Cu2ZnSnS4 (space group I-4)
functional: r²SCAN
Frohlich binding (hole): 13 meV
Frohlich binding (electron): 6 meV